At the hybrid DFT (HSE06) level, triclinic Al1 H2 K1 Mg3 O12 Si3 in P1 shows a theoretical band gap of 6.13 eV.

At the hybrid DFT (HSE06) level, tetragonal Mn1 Se1 Te4 Zn4 in I-4 shows a theoretical band gap of 2.05 eV.